Simulation summary

When stillwellite-type PrGeBO5 [P31] is calculated with r2SCAN meta-GGA, the no is 1.836 and the n (E ∥ c) is 1.885.